Compound & Symmetry & Method & Result \\
\hline
Mo$_{2}$Co$_{3}$Pt & P$\bar{6}$m2 & PBEsol & volume of the conventional unit cell 77.00 Å³; number of atoms in the cell 6 \\
MnV2O6 & C2/c & r²SCAN+U & volume of the conventional unit cell 505.1 Å³; number of atoms in the cell 36; volume per atom 14.03 Å³ \\
TaNO & C2/m & PBEsol & volume of the conventional unit cell (24 atoms) 322.2 Å³ \\
SbB$_{3}$O$_{6}$ & C2 & SevenNet-l3i5 (machine-learned potential) & volume of the conventional unit cell 235.4 Å³; number of atoms in the cell 20 \\